[LDA] NaBiTe2 (P3m1): unit cell volume (4 atoms) = 151.3 Å³
[PET-OMat-S (machine-learned potential)] wurtzite MgTe: unit cell volume (4 atoms) = 138.1 Å³
[r2SCAN+U+rVV10] Ni3Mo5Cl24 (P-31m): cell volume V = 781.8 Å³, number of atoms in the cell = 32
[PET-MAD-S 1.6 (machine-learned potential)] SnSiGe2 (R3m): unit-cell volume (hexagonal axes) = 300.1 Å³, number of formula units Z = 3, volume per atom = 25.01 Å³
[PBEsol] rock salt InN: unit cell volume (8 atoms) = 100.5 Å³
[r2SCAN+SOC] In2GaPSb2 (P3m1): unit cell volume = 357.9 Å³, number of atoms in the cell = 12, volume per atom = 29.83 Å³
[r2SCAN] CsCuC2 (P4_2/mmc): cell volume = 224.3 Å³, number of formula units Z = 2
[PBE+U] KLi4VO5 (P-1): volume of the unit cell = 236.5 Å³, number of formula units Z = 2
[r2SCAN] BeZnGe2P2As2 (P1): unit cell volume (8 atoms) = 158.8 Å³, volume per atom = 19.84 Å³
[SevenNet-0 (machine-learned potential)] Ag2BiO3 (Pc): unit cell volume (Z = 4) = 382.8 Å³
[LDA] TlAl2CAs (P4mm): unit cell volume (5 atoms) = 97.54 Å³
[PET-OMat-S (machine-learned potential)] Cu4SnPbSe6 (Cm): unit cell volume (24 atoms) = 587.4 Å³
[r2SCAN] LiBC (P4/mbm): volume of the unit cell = 107.2 Å³, number of formula units Z = 4
[AM05+U] YIr2Ga2 (I4/mmm): conventional cell volume (10 atoms) = 173.9 Å³
[r2SCAN+rVV10] Al4SiS4 (I-4): cell volume = 389.7 Å³, number of atoms in the cell = 18, volume per atom = 21.65 Å³
[r2SCAN+U] K3VF6 (R-3m): cell volume V (hexagonal axes) = 526.8 Å³, number of formula units Z = 3, volume per atom = 17.56 Å³
[rVV10] NbMoSSe3 (P3m1): unit-cell volume (Z = 1) = 128.2 Å³
[r2SCAN0] V (Im-3m): volume of the conventional unit cell = 27.48 Å³, number of atoms in the cell = 2
[PBE] PdSeS (Pca2_1): volume of the conventional unit cell = 278.9 Å³, number of formula units Z = 4
[MS2] W2Ta2Si3Ge (Pmm2): volume of the conventional unit cell = 121.5 Å³, number of formula units Z = 1, volume per atom = 15.19 Å³
[TPSS] rock salt LaSb: volume of the unit cell = 278.8 Å³, number of formula units Z = 4
[r2SCAN] NaSiAsO5 (P1): conventional cell volume (16 atoms) = 163.8 Å³
[PBEsol] Ca8Cd3Ag (P422): cell volume (12 atoms) = 381.0 Å³
[r2SCAN] MgHfAs2 (R-3m): cell volume V (hexagonal axes, 12 atoms) = 246.3 Å³